We ran vdW-DF2 on W5Si3-type Cr5Si3 and found that its ΔEf is 0.0 eV per atom. Measurements on it find a formation enthalpy of -64 kcal/mol, or -0.347 eV/atom (298 K). We ran MACE-MPA-0 (machine-learned potential) on HfTiBS in P63mc, hexagonal and found that its ΔEf is -1.1 eV per atom. When C3H5AgOS2 in P21/c, monoclinic is calculated with r2SCAN+rVV10, the ΔEf is -0.2 eV per atom. When Sc2FeAl4Si2 in I4/mmm, tetragonal is calculated with r2SCAN, the ΔEf is -0.5 eV per atom. When HfTaC in R-3m, rhombohedral is calculated with r2SCAN, the ΔEf is -0.7 eV per atom. We ran HSE06 on Sr2IrPtGe6 in Amm2 and found that its ΔEf is -0.6 eV per atom. When silver gallium telluride in R3m, rhombohedral is calculated with vdW-DF-cx, the ΔEf is -0.1 eV per atom. As measured, AgGaTe2 (I-42d) has a formation enthalpy of -119.6 kJ/mol (298 K, EMF). We ran r2SCAN+U on Ag2CrF5 in Immm and found that its ΔEf is -2.1 eV per atom. When Zr4RhGa in I422, tetragonal is calculated with r2SCAN+SOC, the ΔEf is -0.6 eV per atom. When a random alloy of Co0.5Pd1.5MnAl in Fm-3m is calculated with r2SCAN, the ΔEf is -0.6 eV per atom. We ran r2SCAN on Hf2MnCo2 in Immm, orthorhombic and found that its ΔEf is -0.2 eV per atom. We ran r2SCAN+rVV10 on K2Mo3As3 in P-6m2 and found that its ΔEf is -0.4 eV per atom. We ran r2SCAN+rVV10 on Cr4Zr3Se12 in P-3m1 and found that its ΔEf is -1.1 eV per atom. We ran HSE06 on Mg3Mn2N4 in Pmmn, orthorhombic and found that its ΔEf is -0.6 eV per atom. When Cd3Pb3S2Se4 in P3m1, trigonal is calculated with PBEsol, the ΔEf is -0.4 eV per atom. We ran r2SCAN+rVV10 on LiSr2Zn2As3 in P63/mmc, hexagonal and found that its ΔEf is -0.9 eV per atom. We ran RPA@r2SCAN on CuAuAgSn2 in P3m1, trigonal (remark: doubtful: it includes the strain energy of another functional's geometry) and found that its ΔEf is 0.1 eV per atom. We ran r2SCAN on Mg5InSn4 in P4/mmm, tetragonal and found that its ΔEf is -0.1 eV per atom. When CuFe5N4 in P-4m2 is calculated with r2SCAN, the ΔEf is -0.1 eV per atom. When MgYIr4 in F-43m, cubic is calculated with mBEEF, the ΔEf is -0.6 eV per atom. We ran r2SCAN on K3PO3S in P21/m, monoclinic and found that its ΔEf is -2.1 eV per atom. We ran PBEsol on Pb3Si4Ge in Pm, monoclinic and found that its ΔEf is 0.3 eV per atom. We ran BEEF-vdW on V4PtZn in P4/mmm, tetragonal and found that its ΔEf is -0.1 eV per atom. When CrPt in C2/m, monoclinic is calculated with r2SCAN, the ΔEf is -0.2 eV per atom. When HfZr6In in P4/mmm is calculated with r2SCAN, the ΔEf is -0.1 eV per atom. We ran r2SCAN on Y3Ir2In3 in P-62m and found that its ΔEf is -0.7 eV per atom. We ran r2SCAN on B2AsP in I-42d, tetragonal and found that its ΔEf is -0.3 eV per atom. When TlCu2Bi in Pmmn, orthorhombic is calculated with r2SCAN+SOC (remark: doubtful: it includes the strain energy of another functional's geometry), the ΔEf is 0.2 eV per atom. We ran r2SCAN on KV2TeO8 in C2/m and found that its ΔEf is -2.0 eV per atom. We ran r2SCAN+U on orthorhombic CaMoO3 and found that its ΔEf is -2.6 eV per atom. As measured, it has a formation enthalpy of -296 kcal/mol (298 K). We ran r2SCAN on Fe2PdPt4Cu in P4mm, tetragonal and found that its ΔEf is -0.2 eV per atom. We ran optB86b-vdW on rubidium metaborate in R-3c, rhombohedral and found that its ΔEf is -2.4 eV per atom. Experimentally, it has a formation enthalpy of -971 kJ/mol, or -2.516 eV/atom (298 K).